crystal, space group, system, method, dopant acceptor level above the VBM [eV], "deepest defect energy level (above the VBM or below the CBM, whichever is closer) [eV]"
Be4N24Si7Sn5Zn8, P1, Li_Zn defect, "r2SCAN, against HSE06's band edges", 0.64, 0.64